First-principles data

monoclinic Ti₈O₂N₃ (C2/m, No. 12) by DFT (r2SCAN) → reflectance (450 nm) 58 %, reflectance (550 nm) 59 %, reflectance (633 nm) 60 %, reflectance (650 nm) 61 %